Formula & Space group & Functional & Result \\
\hline
D03 Mn3Si & - & PET-OMat (a learned potential that was trained on PBE), at its own relaxed structure and not DFT's & volume of the conventional unit cell 177.4 Å³; number of atoms in the cell 16 \\
Zr3Mn3Co3SiGe2 & Imm2, orthorhombic & r2SCAN meta-GGA & unit cell volume (Z = 2) 320.0 Å³; volume per atom 13.33 Å³ \\
BaSr2Au2 & R-3, rhombohedral & r2SCAN meta-GGA & unit cell volume (hexagonal axes, 45 atoms) 1567 Å³; volume per atom 34.83 Å³ \\
ordered CdSe0.25S0.5Te0.25 & Pm, monoclinic & PET-OMat-S+D3(BJ) (machine-learned potential) & unit-cell volume 226.1 Å³; number of atoms in the cell 8 \\
Fe4ZrN5 & R3m, rhombohedral & r2SCAN meta-GGA & cell volume (hexagonal axes, Z = 3) 345.0 Å³ \\
orthorhombic CaGeO3 perovskite & - & DFT (PBE) & unit cell volume 215.8 Å³; number of formula units Z 4 \\
Ca2IrPtN2 & Pmmm, orthorhombic & DFT (PBEsol) & unit cell volume (6 atoms) 98.51 Å³ \\
OsS2 & P42/mnm & r2SCAN meta-GGA & volume of the conventional unit cell (Z = 2) 104.7 Å³ \\